First-principles data

Task: estimate the PBEsol+DMFT result for CoNi7B4 (Amm2) (+2% uniaxial strain along [001]).
Answer: largest lasting moment of a d shell in the paramagnet 0.386 μB, largest instantaneous moment of a d shell 1.461 μB and mass enhancement of the quasiparticles 1.482

Q: What does DFT-r2SCAN give for Sc7Fe2Te2 (Imm2)?
A: The sizes of spin moments (with spin-orbit coupling, Fe) is 2.27 μB and the net spin moment (with spin-orbit coupling) is 1.31 μB per formula unit.

Q: What does DFT-HSE06 give for Hf2S (dihafnium sulfide) (P63/mmc) (+0.75% biaxial strain in the (0001) plane) (remark: without LO-TO splitting)?
A: The highest zone-center phonon is 323 cm⁻¹.

Task: estimate the DFT-r2SCAN result for Cs4PaO2(CO3)3 (C2/c).
Answer: mean Bader charge (Cs) 0.90 e, mean Bader charge (Pa) 2.99 e, mean Bader charge (C) 2.33 e and mean Bader charge (O) -1.24 e

Task: estimate the r2SCAN+rVV10 result for a neutral Cd vacancy in Cu2CdGeTe4 (I-42m) (Cd-rich).
Answer: formation energy 1.20 eV

Q: What does DFT-r2SCAN give for a self-trapped electron in Hf3Ni4Bi4 (I-42m) (remark: no self-trapped carrier was found)?
A: The trapping energy is 0.00 eV.

Task: estimate the DFT-r2SCAN result for Mn2PdAu9 (P4/mmm).
Answer: states at Fermi level with spin-orbit coupling 0.36 per eV per atom

Q: What does DFT-r2SCAN give for Sr3Pd3Zn (Cmcm)?
A: The field gradient Vzz (Zn) is 7.96 ×10²¹ V/m², the field gradient's asymmetry (Zn) is 0.71, the quadrupole coupling size (Zn) is 23.5 MHz and the highest NQR line (Zn) is 6.52 MHz.

Q: What does DFT-HSE06 give for Ta on Na's site in NaTa3O8 (Ibam)?
A: The transition level above valence band (+4/+3) is 3.65 eV and the transition level below conduction band (+4/+3) is 0.58 eV.

Task: estimate the DFT-r2SCAN result for V (Im-3m).
Answer: elastic constant C66 15.5 GPa

Task: estimate the DFT-r2SCAN result for Pu2H5 (I41/amd).
Answer: volume 10.8 Å³ per atom

Q: What does r2SCAN+rVV10 give for Ba2(CN2)ICl (Cm)?
A: The hole mass (normal to the bc plane) is 7.9 m_e, the hole mass (along b) is 11 m_e and the hole mass (along c) is 33 m_e.

Q: What does HSEsol+SOC give for PbMg4Te2Se3 (Cm)?
A: The computed band gap is 2.24 eV.

Q: What does DFT-r2SCAN give for LiYAs2O7 (C2)?
A: The energy above hull is 69 meV/atom, the cohesive energy is 4.99 eV/atom and the density is 3.93 g/cm³.

Q: What does HSE06 + spin-orbit coupling give for electrons in AgMg2InSe4 (I-42m)?
A: The Seebeck coefficient at 600 K (doping 1e+18 per cm³) is -362 μV/K, the Seebeck coefficient at 600 K (doping 1e+19 per cm³) is -178 μV/K and the Seebeck coefficient at 600 K (doping 1e+20 per cm³) is -55 μV/K.

Task: estimate the r2SCAN+rVV10 with HSE06 band edges result for Pnma CaTiO3(001) on Fm-3m K2Se(110).
Answer: valence offset (film less substrate) -1.63 eV and conduction offset (film less substrate) -0.664 eV